1. Cu5Ga (#12): r²SCAN interband ε2 (0.5 eV) 53, interband ε2 (0.75 eV) 23, interband ε2 (1 eV) 9.0, interband ε2 (1.25 eV) 4.7, interband ε2 (1.5 eV) 3.2, interband ε2 (2 eV) 3.1
2. YbO2 (C2/m): r²SCAN shifted to the HSE06 gap refractive index at long wavelengths 1.93, electronic permittivity 3.71, refractive index at 589 nm 1.96, birefringence at long wavelengths 0.129, birefringence at 589 nm 0.136, Abbe number 39
3. VMoSe4 (#187): r²SCAN+rVV10 energy above hull 3 meV/atom, cohesive energy 4.43 eV/atom, density 6.22 g/cm³
4. RbNaHg2Br6 (#148): r²SCAN+rVV10 distance to the next valence band 0.00 eV
5. YAlO3 perovskite, magnesium at the yttrium position, optimal growth conditions for forming the defect: r²SCAN with HSE06 band edges formation energy with Fermi level at valence band top (charge +1) 1.90 eV, formation energy with Fermi level at valence band top (charge 0) 2.35 eV, formation energy with Fermi level at valence band top (charge -1) 3.47 eV
6. CaV2O4 (#160): r²SCAN+U nearest neighbours (V–O) 1.94 Å, nearest neighbours (Ca–O) 2.17 Å
7. Mg2La2Ag3AuAl2 (#5): r²SCAN+SOC volume 22.4 Å³ per atom
8. ZnCr2Se4 (Fd-3m): r²SCAN volume 20.9 Å³ per atom